## Zn<sub>8</sub>PdSc<sub>15</sub>O<sub>32</sub> in C2/m, No. 12
r2SCAN results
bulk elastic modulus: 165 GPa

## Ni2PtCu in P4/mmm
r2SCAN results
bulk elastic modulus: 212 GPa

## In<sub>2</sub>CrWO<sub>8</sub> in Cmmm, No. 65
r²SCAN+U results
bulk elastic modulus: 195 GPa

## Mn<sub>3</sub>CoAs<sub>2</sub> in P-4m2, No. 115
r2SCAN results
bulk elastic modulus: 94 GPa

## LaNiCu in P-6m2, No. 187
r2SCAN results
bulk elastic modulus: 82 GPa

## calcium silicofluoride in R-3, No. 148
r2SCAN results
bulk elastic modulus: 12 GPa

## RaSi in Cmcm, No. 63
r2SCAN results
bulk elastic modulus: 31 GPa

## carlfriesite (CaTe<sub>3</sub>O<sub>8</sub>)
r2SCAN results
bulk elastic modulus: 65 GPa